Simulation summary

r²SCAN+rVV10 and r²SCAN run on CuInTeS (space group Cc) finished: longitudinal e_max = 0.25 C m⁻², longitudinal piezoelectric d constant maximised over direction = 3.2 pC/N, maximum shear piezoelectric charge constant = 5.0 pC/N, magnitude of the piezoelectric charge constant under hydrostatic pressure = 1.3 pC/N, highest longitudinal piezoelectric coefficient g = 27.8 mV m/N, max. coupling kt² = 0.5 %
r2SCAN run on BaZn3In2O7 (space group P63mc) (remark: has imaginary modes) finished: phonon ω_min (imaginary modes negative) = -95 cm-1, maximum phonon wavenumber = 646 cm-1
r²SCAN+rVV10 with HSE06 band edges run on Ag2HgSnTe2S2 (space group C2), S monovacancy (V_S), in the growth that favours it most (remark: further charges may be stable) finished: formation energy with the Fermi level at midgap = 0.97 eV
HSE06 run on BaFe2F7 (space group P21/c) finished: calculated Eg = 1.53 eV